Simulation summary

r2SCAN gives TiTa<sub>3</sub>V<sub>8</sub> in P3m1, no. 156 a convex hull distance ΔE<sub>hull</sub> of 29 meV per atom, an energy of cohesion of 5.57 eV per atom, a N(E<sub>F</sub>) of 1.21 per eV per atom, a bare Sommerfeld coefficient of 34.1 mJ/(mol K²), a mass density of 9.31 g/cm³ and a formation energy E<sub>f</sub> calculated with spin–orbit coupling (SOC) of -0.081 eV per atom.

r2SCAN predicts that NiAsTe in Pmn2<sub>1</sub>, no. 31 has a convex hull distance ΔE<sub>hull</sub> of 57 meV per atom, an energy of cohesion of 3.46 eV per atom, a N(E<sub>F</sub>) of 0.56 per eV per atom, a bare Sommerfeld coefficient of 3.96 mJ/(mol K²), a mass density of 7.44 g/cm³ and a formation energy E<sub>f</sub> calculated with spin–orbit coupling (SOC) of -0.191 eV per atom.

r2SCAN gives HfZrIn in I4mm a convex hull distance ΔE<sub>hull</sub> of 41 meV per atom, an energy of cohesion of 5.07 eV per atom, a N(E<sub>F</sub>) of 0.44 per eV per atom, a bare Sommerfeld coefficient of 3.12 mJ/(mol K²), a mass density of 9.51 g/cm³ and a formation energy E<sub>f</sub> calculated with spin–orbit coupling (SOC) of -0.261 eV per atom.

r2SCAN gives Ag<sub>2</sub>AuGe in F-43m, no. 216 a convex hull distance ΔE<sub>hull</sub> of 152 meV per atom, an energy of cohesion of 3.16 eV per atom, a N(E<sub>F</sub>) of 0.19 per eV per atom, a bare Sommerfeld coefficient of 1.84 mJ/(mol K²), a mass density of 11.43 g/cm³ and a formation energy E<sub>f</sub> calculated with spin–orbit coupling (SOC) of 0.103 eV per atom.

r2SCAN predicts that Ba<sub>6</sub>PdAg<sub>2</sub>N in P2<sub>1</sub>/c, no. 14 has a convex hull distance ΔE<sub>hull</sub> of 69 meV per atom, an energy of cohesion of 3.04 eV per atom, a N(E<sub>F</sub>) of 0.71 per eV per atom, a bare Sommerfeld coefficient of 16.7 mJ/(mol K²) and a mass density of 5.20 g/cm³.

r2SCAN predicts that Cu<sub>2</sub>Cr<sub>3</sub>SnS<sub>8</sub> in R-3m, no. 166 has a convex hull distance ΔE<sub>hull</sub> of 6 meV per atom, an energy of cohesion of 4.02 eV per atom, a N(E<sub>F</sub>) of 0.38 per eV per atom, a bare Sommerfeld coefficient of 12.6 mJ/(mol K²), a mass density of 4.34 g/cm³ and a formation energy E<sub>f</sub> calculated with spin–orbit coupling (SOC) of -0.799 eV per atom.

r2SCAN gives V5Rh4Pd in P4/mmm a convex hull distance ΔE<sub>hull</sub> of 50 meV per atom, an energy of cohesion of 5.29 eV per atom, a N(E<sub>F</sub>) of 0.90 per eV per atom, a bare Sommerfeld coefficient of 21.2 mJ/(mol K²) and a mass density of 9.45 g/cm³.

r2SCAN gives Sr<sub>7</sub>Cu<sub>44</sub>As<sub>23</sub> in Fm-3m, no. 225 a convex hull distance ΔE<sub>hull</sub> of 7 meV per atom, an energy of cohesion of 3.66 eV per atom, a N(E<sub>F</sub>) of 0.34 per eV per atom, a bare Sommerfeld coefficient of 59.2 mJ/(mol K²) and a mass density of 7.37 g/cm³.

r2SCAN predicts that MgPtCuZn in F-43m has a convex hull distance ΔE<sub>hull</sub> of 61 meV per atom, an energy of cohesion of 3.65 eV per atom, a N(E<sub>F</sub>) of 0.30 per eV per atom, a bare Sommerfeld coefficient of 2.84 mJ/(mol K²), a mass density of 10.14 g/cm³ and a formation energy E<sub>f</sub> calculated with spin–orbit coupling (SOC) of -0.438 eV per atom.

r2SCAN gives ScPtSi3 in Cmmm a convex hull distance ΔE<sub>hull</sub> of 91 meV per atom, an energy of cohesion of 5.41 eV per atom, a N(E<sub>F</sub>) of 0.24 per eV per atom, a bare Sommerfeld coefficient of 2.80 mJ/(mol K²), a mass density of 6.37 g/cm³ and a formation energy E<sub>f</sub> calculated with spin–orbit coupling (SOC) of -0.670 eV per atom.

r2SCAN predicts that MnRhAs in Pnma, no. 62 has a convex hull distance ΔE<sub>hull</sub> of 9 meV per atom, an energy of cohesion of 4.36 eV per atom, a N(E<sub>F</sub>) of 0.65 per eV per atom, a bare Sommerfeld coefficient of 4.62 mJ/(mol K²) and a mass density of 8.55 g/cm³.

r2SCAN+rVV10 gives BaRuAs in P4/nmm, no. 129 a convex hull distance ΔE<sub>hull</sub> of 150 meV per atom, an energy of cohesion of 4.76 eV per atom, a N(E<sub>F</sub>) of 0.62 per eV per atom, a bare Sommerfeld coefficient of 4.38 mJ/(mol K²) and a mass density of 6.08 g/cm³.

r2SCAN predicts that Mg<sub>2</sub>Zr<sub>3</sub>PdPt<sub>2</sub>Al in Amm2, no. 38 has a convex hull distance ΔE<sub>hull</sub> of 19 meV per atom, an energy of cohesion of 5.22 eV per atom, a N(E<sub>F</sub>) of 0.55 per eV per atom, a bare Sommerfeld coefficient of 11.79 mJ/(mol K²), a mass density of 8.42 g/cm³ and a formation energy E<sub>f</sub> calculated with spin–orbit coupling (SOC) of -0.826 eV per atom.

r2SCAN predicts that La<sub>2</sub>RhAuZn in P2<sub>1</sub>/m, no. 11 has a convex hull distance ΔE<sub>hull</sub> of 46 meV per atom, an energy of cohesion of 4.38 eV per atom, a N(E<sub>F</sub>) of 0.59 per eV per atom, a bare Sommerfeld coefficient of 6.95 mJ/(mol K²), a mass density of 8.89 g/cm³ and a formation energy E<sub>f</sub> calculated with spin–orbit coupling (SOC) of -0.745 eV per atom.

r2SCAN gives HfNi4Al3 in R-3m a convex hull distance ΔE<sub>hull</sub> of 57 meV per atom, an energy of cohesion of 5.08 eV per atom, a N(E<sub>F</sub>) of 0.53 per eV per atom, a bare Sommerfeld coefficient of 10.08 mJ/(mol K²), a mass density of 7.99 g/cm³ and a formation energy E<sub>f</sub> calculated with spin–orbit coupling (SOC) of -0.609 eV per atom.

r2SCAN predicts that Ti<sub>2</sub>Ru<sub>3</sub>Ga in P4/mmm, no. 123 has a convex hull distance ΔE<sub>hull</sub> of 22 meV per atom, an energy of cohesion of 5.92 eV per atom, a N(E<sub>F</sub>) of 0.41 per eV per atom, a bare Sommerfeld coefficient of 5.70 mJ/(mol K²) and a mass density of 9.21 g/cm³.

r2SCAN gives ZrAgZn in P-6m2, no. 187 a convex hull distance ΔE<sub>hull</sub> of 51 meV per atom, an energy of cohesion of 3.52 eV per atom, a N(E<sub>F</sub>) of 0.58 per eV per atom, a bare Sommerfeld coefficient of 4.11 mJ/(mol K²) and a mass density of 8.27 g/cm³.

r2SCAN+U gives hexagonal silver nickelate (AgNiO2) in P6<sub>3</sub>/mmc, no. 194 a convex hull distance ΔE<sub>hull</sub> of 0.0 meV per atom, a N(E<sub>F</sub>) of 0.33 per eV per atom, a bare Sommerfeld coefficient of 3.16 mJ/(mol K²) and a mass density of 7.18 g/cm³.

r2SCAN predicts that HoPtAl in Pnma, no. 62 (remark: 4f levels left out) has a convex hull distance ΔE<sub>hull</sub> of 0.0 meV per atom, a N(E<sub>F</sub>) of 0.42 per eV per atom, a bare Sommerfeld coefficient of 3.00 mJ/(mol K²), a mass density of 11.12 g/cm³ and a formation energy E<sub>f</sub> calculated with spin–orbit coupling (SOC) of -1.261 eV per atom.

r2SCAN+rVV10 predicts that CrVSe4 in P2/m has a convex hull distance ΔE<sub>hull</sub> of 46 meV per atom, an energy of cohesion of 3.99 eV per atom, a N(E<sub>F</sub>) of 0.16 per eV per atom, a bare Sommerfeld coefficient of 2.28 mJ/(mol K²) and a mass density of 5.55 g/cm³.

r2SCAN predicts that Y<sub>4</sub>CoBi in C2/c, no. 15 has a convex hull distance ΔE<sub>hull</sub> of 67 meV per atom, an energy of cohesion of 4.29 eV per atom, a N(E<sub>F</sub>) of 0.41 per eV per atom, a bare Sommerfeld coefficient of 5.82 mJ/(mol K²), a mass density of 6.17 g/cm³ and a formation energy E<sub>f</sub> calculated with spin–orbit coupling (SOC) of -0.365 eV per atom.

r2SCAN gives V8Ni in I4/mmm a convex hull distance ΔE<sub>hull</sub> of 4 meV per atom, an energy of cohesion of 4.74 eV per atom, a N(E<sub>F</sub>) of 0.90 per eV per atom, a bare Sommerfeld coefficient of 18.99 mJ/(mol K²) and a mass density of 6.68 g/cm³.

r2SCAN gives ThAm<sub>2</sub>O<sub>6</sub> in P-3m1, no. 164 a convex hull distance ΔE<sub>hull</sub> of 27 meV per atom, an energy of cohesion of 6.49 eV per atom, a N(E<sub>F</sub>) of 0.57 per eV per atom, a bare Sommerfeld coefficient of 12.06 mJ/(mol K²), a mass density of 11.06 g/cm³ and a formation energy E<sub>f</sub> calculated with spin–orbit coupling (SOC) of -3.512 eV per atom.

r2SCAN gives Au<sub>4</sub>In in C2/m, no. 12 a convex hull distance ΔE<sub>hull</sub> of 2 meV per atom, an energy of cohesion of 3.33 eV per atom, a N(E<sub>F</sub>) of 0.28 per eV per atom, a bare Sommerfeld coefficient of 3.35 mJ/(mol K²), a mass density of 16.47 g/cm³ and a formation energy E<sub>f</sub> calculated with spin–orbit coupling (SOC) of -0.111 eV per atom.